{"compound": "NaLaMn2O6", "space_group": "R32", "method": "r2SCAN+U", "total spin moment [μB/formula unit]": 0.00}
{"compound": "silver chromium zirconium sulfide AgCrZrS₄", "space_group": "P2/m", "method": "DFT-PBEsol", "remark": "other calculations of this phase find no net moment", "magnetic moment [μB/formula unit]": 3.00}
{"compound": "VZn₃ intermetallic", "space_group": "P4/mmm", "method": "DFT-r2SCAN", "net magnetic moment per formula unit [μB]": 0.00}